Computed values

## In3I2Br [P-3m1]
r2SCAN+rVV10 results
total spin moment: 0.00 μB per formula unit

## MoK2Cl3Br3 [R3m, #160]
AM05 results
remark: another spin order may be lower
magnetic moment: 2.00 μB/formula unit

## Li3WO3F3 [Cm]
r2SCAN meta-GGA results
net magnetic moment: 0.00 μB/formula unit

## SnCo2Cu [P4/mmm, #123]
BLYP results
remark: another spin order may be lower
total spin moment: 1.19 μB/formula unit

## InNi15Si8O32 [Cm, #8]
r2SCAN+U results
remark: the magnetic order is undecided
M_tot: 0.00 μB per formula unit

## Nb2TiO4 [P1, #1]
r2SCAN+U results
net magnetic moment: 0.22 μB/formula unit

## La5Al2Sb [I4/mcm]
r2SCAN meta-GGA results
magnetic moment per formula unit: 0.95 μB

## FePdOTe [P4/nmm, #129]
DFT (PBEsol) results
remark: other calculations of this phase find no net moment
net magnetic moment: 3.09 μB/formula unit

## W2VTlO8 [P-3m1, #164]
r2SCAN+U results
total spin moment: 0.00 μB per formula unit

## AlRuLa2Si [Imm2, #44]
r2SCAN meta-GGA results
magnetic moment per formula unit: 0.00 μB

## Re3MoSe2Te6 [P3m1]
HSE06 hybrid DFT results
remark: another spin order may be lower
net magnetic moment: 2.41 μB per formula unit

## PuSb4O12 [Im-3]
r2SCAN+U results
net moment m per formula unit: 4.00 Bohr magnetons